Calculated properties

Q: What does r²SCAN+rVV10 give for Zr₂CCl₂ in R3̄m, #166?
A: The unit cell volume (hexagonal axes) is 274.6 Å³, the number of atoms in the cell is 15 and the volume per atom is 18.31 Å³.

Task: estimate the rev-vdW-DF2 result for GeBi₃SbS₇ in P3m1, #156.
Answer: unit cell volume (Z = 1) 297.6 Å³